Calculated properties

Calculations on cubic Rh₂ZrGa (Fm3̄m) with r2SCAN yield an ε′(633 nm) of 7.5 and an Im(ε) at 633 nm of 19.

With r²SCAN+rVV10, we obtain for the cubic La₃Au₃Sb₄ (110) surface (I4̄3d) (a half layer of Sb termination above LaAu) a surface formation energy of 1.15 J/m2.

With HSE06, we obtain for triclinic NaLi₅Ga₈Sb₂Te₁₂ (P1) a calculated E_g^SOC of 1.65 eV.

Calculations on holes in rhombohedral zirconium(I) bromide (R3̄m) with HSE06 + spin-orbit coupling yield a thermopower at 300 K for a doping level of 1e+18 cm⁻³ of 64 μV/K, a thermopower at 300 K for a doping level of 1e+19 cm⁻³ of 135 μV/K, a thermopower at 300 K for a doping level of 1e+20 cm⁻³ of 146 μV/K and a thermopower at 300 K for a doping level of 1e+21 cm⁻³ of 14 μV/K.

With r²SCAN and r²SCAN+rVV10, we obtain for orthorhombic BaLaAgTeS₂ (Cmcm) a total (electronic + ionic) dielectric constant of 14.1.

With r2SCAN, we obtain for rhombohedral CaSc₂ZrO₆ (R3) a volume of 12.5 Å3/atom.

Calculations on K8NaLi3As4 (Imm2) with WC (remark: doubtful: it includes the strain energy of another functional's geometry) yield an enthalpy of formation of -0.49 eV per atom.

With r2SCAN, we obtain for tetragonal Mg₄TiIn₅ (P4/mmm) a paramagnetic Curie temperature θ_p of -92 K.

Calculations on interstitial Rb in Rb2Pd3Se4 (Fddd) (in the growth that favours it most) with r²SCAN+rVV10 with HSE06 band edges (remark: further charges may be stable) yield a formation energy with the Fermi level at midgap of 2.44 eV.

With r²SCAN+rVV10, we obtain for Im-3m Nb(100) on P-3m1 BaMg2Sb2(10-11), fit 3 (remark: this method failed a lab check: work of separation) a separation work of 1.58 J/m2.

Calculations on orthorhombic CaYZn₄ (Immm) with r2SCAN yield a CIELAB lightness of 85, a color coordinate a* of -4, a CIE 1976 b* coordinate of 13 and a C*_ab of 13.

With PBEsol, we obtain for rhombohedral Li₃VS₃Se (R3m) a minimum optical phonon frequency ω_min at the Γ point (imaginary modes negative) of 60.48 cm⁻¹, an average electronic part of the relative permittivity of 3.382, an orientationally averaged refractive index in the long-wavelength limit of 1.839 and an optical anisotropy Δn (n_e − n_o) of 0.041.

Calculations on Ca8Bi5Te (I-4) with r²SCAN+rVV10 yield a bulk modulus K of 39 GPa.

With HSE06, we obtain for the orthorhombic zinc gallium oxide (011) surface (Imma) (a half layer of Zn₂Ga termination above O, from the bulk band edges) a surface IP of 6.44 eV.

Calculations on Sr2CaAs2 (Ibam) with HSE06 yield a calculated electronic band gap of 1.67 eV.

With r2SCAN, we obtain for trigonal CaGeIrO₆ (P3̄1c) a modulus of rigidity (G) of 57.5 GPa, a tensile modulus of 149 GPa, a Poisson's ratio of 0.29, a ρ of 6.00 g cm⁻³, a bulk modulus B of 107 GPa and a universal anisotropy factor A_U of 0.86.

Calculations on trigonal La₂Tl₂SSe₃ (P3m1) with PBEsol yield a directionally averaged hole effective mass (harmonic mean) of 0.358 m0, a shear modulus (VRH average) of 18.95 GPa, an E_Hill of 49.25 GPa, an elastic stiffness c11 of 66.81 GPa and an elastic stiffness c12 of 29.62 GPa.

With r²SCAN+rVV10, we obtain for a Bi(011̄2) contact to single-layer SnSe₂ an unrelaxed work of separation W_sep of 0.421 J/m2, an equilibrium interlayer distance d_eq of 3.23 Å, a WF of the contact of 4.27 eV and a sheet-induced vacuum level shift of 0.929 eV.

Calculations on orthorhombic Ca₂InN (Cmcm) with r2SCAN yield a ⟨q_Bader⟩(Ca) of 1.37 e, a ⟨q_Bader⟩(In) of -0.74 e and a ⟨q_Bader⟩(N) of -2.00 e.

Calculations on trigonal RhTiRuO₆ (P3̄1c) with r2SCAN yield a minimum ruthenium–oxygen bond distance d_min of 1.95 Å, a minimum titanium–oxygen bond distance d_min of 1.95 Å and a minimum rhodium–oxygen bond distance d_min of 2.02 Å.

Calculations on cubic Cs₂SrZnCl₆ (Fm3̄m) with r2SCAN yield a r²SCAN bandgap excluding SOC of 5.07 eV.

With r²SCAN+rVV10, we obtain for monoclinic SnGe₂As₃ (C2/m) a bulk modulus K of 33 GPa.

Calculations on monoclinic Ta₂SiTe₄ (P2₁/c) with r²SCAN+rVV10 yield a CBM effective mass of 0.42 m0.

With r2SCAN, we obtain for tetragonal Sc₂ZrNbO (P4/mmm) an EFG V_zz (O) of 2.04 ×10²¹ V/m², a quadrupole asymmetry parameter for oxygen of 0.00, a magnitude of the O quadrupole coupling constant of 1.26 MHz and a highest pure quadrupole resonance frequency of oxygen of 0.379 MHz.